DFT-HSE06 run on BaSn2P2 in R-3m finished: theoretical smallest valence-to-conduction band separation at the same k-point = 0.19 eV
DFT-HSE06 run on m-hafnium oxide, Lu–Ca defect pair (Lu_Hf–Ca_Hf) (remark: the host may rearrange around Ca_Hf–Lu_Hf(0)) finished: total spin moment for q = 0 = 1 μ_B
DFT-r2SCAN run on K2Sn(BO3)2 in R-3m finished: r2SCAN gap without SOC = 3.17 eV
DFT-r2SCAN run on Y4Rh2CuGa in P4/mmm finished: average volume per atom = 21 Å3/atom